## SrBON (space group P21/c)
DFT (r2SCAN) results
net moment: 0.00 μB/formula unit

## trigonal CuCo (space group P3m1, trigonal)
PBEsol+SOC results
net moment: 1.55 μB/formula unit

## trigonal VMg2I6 (space group P-31m, trigonal)
DFT (r2SCAN) results
remark: other calculations of this phase find no net moment
net moment: 3.00 μB/formula unit

## Li2CrO3 (space group C2/m)
DFT (r2SCAN) results
net moment: 0.00 μB/formula unit

## monoclinic TaO4Cl (space group P21, monoclinic)
r2SCAN+rVV10 results
net moment: 0.00 μB/formula unit

## tetragonal GaInZnSe4 (space group I-4, tetragonal)
HSEsol results
net moment: 0.00 μB/formula unit

## cubic TaRa2TlO6 (space group Fm-3m, cubic)
DFT (r2SCAN) results
net moment: 0.00 μB/formula unit

## Cs2AgTaTe4 (space group Fddd)
DFT (r2SCAN) results
net moment: 0.00 μB/formula unit

## tetragonal PuNpLi2F8 (space group I-4, tetragonal)
r2SCAN+U results
net moment: 1.00 μB/formula unit

## C3H2N2Cl12 (space group C2)
r2SCAN+D4 results
net moment: 0.00 μB/formula unit

## KSnP (space group P63mc)
r2SCAN+rVV10 results
net moment: 0.00 μB/formula unit

## triclinic V5SrBa4O15 (space group P1, triclinic)
DFT (r2SCAN) results
remark: another spin order may be lower
net moment: 3.0 μB/formula unit

## triclinic Ir7ZnSr24O48 (space group P-1, triclinic)
DFT (r2SCAN) results
remark: the magnetic order is undecided
net moment: 4.47 μB/formula unit

## tetragonal Ni8LaSr2CsP8 (space group P4/nmm, tetragonal)
DFT (r2SCAN) results
net moment: 0.00 μB/formula unit

## tetragonal Fe2Ba5SbO10 (space group I4/mmm, tetragonal)
PBE+U results
net moment: 0.00 μB/formula unit

## cubic Au3Cu4PbO12 (space group Im-3, cubic)
DFT (r2SCAN) results
net moment: 0.00 μB/formula unit